crystal	symmetry	system	functional	remark	result
GaPtZr(11-22) surface	P-62c	terminated by Pt over Ga	r²SCAN	-	work function 4.4 eV
Cl6PtRb2	Fm-3m	rubidium vacancy, defect formation energy minimized over growth conditions	r2SCAN+rVV10 with HSE06 band edges	further charges may be stable	formation energy with Fermi level at valence band top (charge 0) 2.81 eV; formation energy with Fermi level at valence band top (charge -1) 3.79 eV
a-H49Si51 (ρ = 1.760 g/cm³)	-	-	r2SCAN with HSE06's shift	a learned potential made the glass; this method failed a lab check: refractive index	refractive index at 633 nm 2.862
Y2HfN3	Immm	-	r²SCAN	-	unscreened plasma energy of free electrons 5.29 eV; least unscreened plasma energy over polarisations 5.13 eV; lowest plasmon 2.09 eV; width of clear window above plasmon 0.76 eV; plasmonic quality −ε1/ε2 at 633 nm 1.6; sunlight absorbed by an opaque piece 41 %
LaTe(100) [Fm-3m]/TaN(100) [Fm-3m] interface	-	-	r2SCAN+rVV10	-	work of separation 1.15 J/m²; shortest distance across 2.51 Å; contact potential 0.187 eV
Pb7SnTe8	Fm-3m	-	r2SCAN+rVV10	-	calculated band gap 0.6 eV
Cu3TaSe4(110) [P-43m]/Cu2CdSnTe4(101) [I-42m] junction	-	-	r2SCAN+rVV10 with HSE06 band edges	-	conduction offset (film less substrate) 1.32 eV
NiZn/3C-SiC(110) stack	-	-	r2SCAN with HSE06 band edges	this method failed its lab check	electron barrier 0.63 eV; hole barrier 1.60 eV
ordered Mg0.75Zn0.25O	Cm	temp. 600 K	r²SCAN	-	lattice thermal conductivity 16 W/(m K); isotopically pure lattice thermal conductivity 16 W/(m K); lattice thermal conductivity in 100 nm grains 11 W/(m K); lattice thermal diffusivity 4.9 mm²/s; isochoric heat capacity 3.24 MJ/(m³ K); heat capacity weighted anharmonic linewidth percent of frequency 1.6
Na3O3PS	R3c	-	r2SCAN shifted to the HSE06 gap	-	refractive index at 589 nm (across c) 1.66; refractive index at 589 nm (along c) 1.76
B2Ni8V	C2/m	-	r²SCAN	-	quadrupole coupling size (B) 0.346 MHz; highest NQR line (B) 0.183 MHz
In2Ga2SSe3	Pm	-	PET-OMat-S+D3(BJ) (machine-learned potential)	-	lowest optical phonon at the zone centre (negative if imaginary) 45.95 cm⁻¹
ordered Ba0.8Sr0.2Te	R-3m	uniaxially strained by +2.4% along [0001]	GGA-PBEsol	-	energy relative to the unstrained cell 2.345 meV/atom; uniaxial stress, positive in tension 0.792 GPa
Li2O3Pb	C2/c	-	r²SCAN	-	shear modulus 52.6 GPa; Young's modulus 132 GPa; Poisson ratio 0.26; density 6.97 g/cm³; hydrostatic bulk modulus 86.1 GPa; universal anisotropy index 1.2
Cs2F6NaZn	Fm-3m	pressure: 4 GPa	GGA-PBEsol	without LO-TO splitting	highest zone-center phonon 427 cm-1
Hg3MoO4	P2/c	-	r2SCAN+rVV10	-	lowest optical vibration at Γ 29 cm⁻¹; highest vibration at Γ, with the longitudinal shift 925 cm⁻¹